{"formula": "ordered MgTe0.25Se0.75", "sg": "Pm-3m", "xc": "GGA-PBEsol", "cell volume V (8 atoms) [Å³]": 173.7}
{"formula": "ScAg2", "sg": "I4/mmm", "xc": "PBE0", "volume of the conventional unit cell (6 atoms) [Å³]": 112.7, "volume per atom [Å³]": 18.78}
{"formula": "Nb2MoWSe8", "sg": "Pmm2", "xc": "r2SCAN+D3(BJ)", "unit cell volume [Å³]": 254.7, "number of formula units Z": 1}
{"formula": "InAl3P3As", "sg": "Pmm2", "xc": "GFN1-xTB (tight binding)", "unit-cell volume (8 atoms) [Å³]": 180.9}
{"formula": "Tl3ErI6", "sg": "C2", "xc": "r2SCAN+rVV10", "cell volume V (Z = 2) [Å³]": 877.8}
{"formula": "LiMg2CuGe2", "sg": "P-4m2", "xc": "r2SCAN meta-GGA", "unit-cell volume (Z = 1) [Å³]": 100.1, "volume per atom [Å³]": 16.68}
{"formula": "MgFeSn2O6", "sg": "P1", "xc": "r2SCAN+U", "unit cell volume [Å³]": 115.1, "number of atoms in the cell": 10}
{"formula": "Ag3Cu5", "sg": "Cmmm", "xc": "r2SCAN meta-GGA", "cell volume (16 atoms) [Å³]": 219.5, "volume per atom [Å³]": 13.72}
{"formula": "U2Rh2Ga", "sg": "P4/mbm", "xc": "PET-OMat-S (machine-learned potential)", "cell volume V [Å³]": 197.1, "number of atoms in the cell": 10, "volume per atom [Å³]": 19.71}
{"formula": "AlIn2GaAs4", "sg": "P-42m", "xc": "PET-MAD-S 1.6+D3(BJ) (machine-learned potential)", "cell volume V [Å³]": 201.1, "number of formula units Z": 1}
{"formula": "KFeAs2", "sg": "P2_1/m", "xc": "r2SCAN meta-GGA", "cell volume V [Å³]": 194.5, "number of formula units Z": 2}
{"formula": "ordered In0.5Ga0.5As", "sg": "P3m1", "xc": "GGA-PBE", "volume of the conventional unit cell [Å³]": 213.7, "number of atoms in the cell": 8}
{"formula": "trigonal Te", "sg": "P3121", "xc": "PET-MAD-S 1.6+D3(BJ) (machine-learned potential)", "conventional cell volume (3 atoms) [Å³]": 104.6}
{"formula": "KMoO(PO4)Cl", "sg": "P4/nmm", "xc": "r2SCAN+U", "unit cell volume [Å³]": 306.7, "number of formula units Z": 2}
{"formula": "PtAuAl4", "sg": "P4/mmm", "xc": "HSE06 hybrid DFT", "volume of the unit cell [Å³]": 106.3, "number of formula units Z": 1, "volume per atom [Å³]": 17.71}
{"formula": "YCoNi4", "sg": "Cmmm", "xc": "GGA-PBEsol", "cell volume V (Z = 2) [Å³]": 156.7}
{"formula": "Fe4CoAl2", "sg": "R-3m", "xc": "EAM (force field)", "cell volume (hexagonal axes, 21 atoms) [Å³]": 262.1}
{"formula": "HfIn3N4", "sg": "Pm-3m", "xc": "DFT-LDA", "unit cell volume [Å³]": 99.67, "number of formula units Z": 1}
{"formula": "SrCaSbI", "sg": "R3m", "xc": "GGA-PBEsol", "unit cell volume (hexagonal axes) [Å³]": 431.2, "number of formula units Z": 3}
{"formula": "TaV5W2", "sg": "I4/mmm", "xc": "DFT-LDA", "conventional cell volume [Å³]": 221.3, "number of formula units Z": 2}
{"formula": "ZrTi3Co2Ge2", "sg": "Pm", "xc": "MS-B86bl", "unit cell volume [Å³]": 124.0, "number of formula units Z": 1}
{"formula": "TiSiO4", "sg": "F-43m", "xc": "r2SCAN meta-GGA", "cell volume V [Å³]": 491.1, "number of formula units Z": 4, "volume per atom [Å³]": 20.46}
{"formula": "cotunnite-type SrH2", "sg": "Pnma", "xc": "r2SCAN0", "cell volume [Å³]": 177.5, "number of atoms in the cell": 12, "volume per atom [Å³]": 14.79}
{"formula": "Zr2CO", "sg": "Imma", "xc": "DFT-LDA", "cell volume [Å³]": 383.3, "number of formula units Z": 8}
{"formula": "TiCo2Si", "sg": "Fm-3m", "xc": "r2SCAN meta-GGA", "volume of the conventional unit cell (Z = 4) [Å³]": 186.6}
{"formula": "K2PtCl6", "sg": "P4/mnc", "xc": "GGA-PBEsol", "unit cell volume [Å³]": 459.0, "number of formula units Z": 2}
{"formula": "LiTiNi2", "sg": "Fm-3m", "xc": "GGA-PBEsol", "cell volume (16 atoms) [Å³]": 189.3, "volume per atom [Å³]": 11.83}
{"formula": "MnBe", "sg": "Pm-3m", "xc": "r2SCAN meta-GGA", "unit-cell volume [Å³]": 20.26, "number of formula units Z": 1, "volume per atom [Å³]": 10.13}
{"formula": "ZrTi6Sn4", "sg": "R-3m", "xc": "r2SCAN meta-GGA", "unit cell volume (hexagonal axes) [Å³]": 636.1, "number of atoms in the cell": 33, "volume per atom [Å³]": 19.28}
{"formula": "Ga4NSb3", "sg": "Pmm2", "xc": "PET-MAD-S 1.6 (machine-learned potential)", "volume of the unit cell (8 atoms) [Å³]": 188.8}
{"formula": "Ga2Al2Te3Se3", "sg": "P1", "xc": "r2SCAN meta-GGA", "unit cell volume (10 atoms) [Å³]": 284.5}
{"formula": "BaSiP2", "sg": "C2/c", "xc": "r2SCAN+rVV10", "cell volume V (Z = 4) [Å³]": 397.3}